tetragonal Sc2Ni2In (space group P4/mbm), In and Sc on each other's sites, charge: 0
functional: r2SCAN
energy to exchange two nearby atoms: 1.55 eV

rock-salt TiC, C and Ti on each other's sites, charge: 0
functional: r2SCAN
remark: ends as another defect, in which an exchanged atom lies far from the site that it was given
energy to exchange two nearby atoms: 13.93 eV

Pb2O(CO3) (space group P212121), C and O on each other's sites, charge: 0
functional: r2SCAN
remark: ends as another defect, in which an exchanged atom lies far from the site that it was given
energy to exchange two nearby atoms: 2.10 eV

tetragonal Mg2HgZn2Se5 (space group I-4m2), Hg and Zn on each other's sites, charge: 0
functional: r2SCAN+rVV10
energy to exchange two nearby atoms: -0.04 eV

Mo2C (space group Pbcn), C and Mo on each other's sites, charge: 0
functional: r2SCAN
remark: ends as another defect, in which an exchanged atom lies far from the site that it was given
energy to exchange two nearby atoms: 9.50 eV

telluronevskite (Bi3TeSe2), Bi and Te on each other's sites, charge: 0
functional: r2SCAN+rVV10
energy to exchange two nearby atoms: 0.32 eV

NbV3O8 (space group Cm), Nb and V on each other's sites, charge: 0
functional: r2SCAN+U
energy to exchange two nearby atoms: -0.54 eV

orthorhombic V2B3 (space group Cmcm), B and V on each other's sites, charge: 0
functional: r2SCAN
remark: ends as another defect, in which an exchanged atom lies far from the site that it was given
energy to exchange two nearby atoms: 7.25 eV